DFT results

1. Nb₂PdS₄ (niobium palladium sulfide) (C2/m): PET-MAD-S 1.6 (machine-learned potential) unit-cell volume 248.4 Å³, number of formula units Z 2, volume per atom 17.74 Å³
2. Nd₂Se₂S (Pnma): r2SCAN+rVV10 volume of the conventional unit cell (20 atoms) 515.6 Å³
3. intermetallic SrPd₂In (P6₃/mmc): PET-OMAD-S (machine-learned potential) cell volume V 183.5 Å³, number of atoms in the cell 8
4. BaCa2MnSe4 (Cmcm): r2SCAN+rVV10 unit-cell volume (32 atoms) 876.2 Å³
5. In3AlN4 (C2/m): PET-OMat-S (machine-learned potential) volume of the conventional unit cell 383.7 Å³, number of atoms in the cell 32, volume per atom 11.99 Å³
6. Bi2MgO4 (P42/mbc): r²SCAN volume of the unit cell (Z = 4) 451.6 Å³, volume per atom 16.13 Å³
7. zinc-blende AlAs (F-43m): PET-OMAD-S (machine-learned potential) cell volume (8 atoms) 183.2 Å³
8. Cr3S4-type triiron tetraselenide: GGA-PBE unit cell volume (14 atoms) 229.0 Å³, volume per atom 16.36 Å³